Computed values

PBEsol gives In₃Ga₂AlP₆ (C2, #5) a unit cell volume (24 atoms) of 544.2 Å³.
LDA predicts that AuGa₅ (P6̄2m, #189) has a unit cell volume (Z = 1) of 103.0 Å³.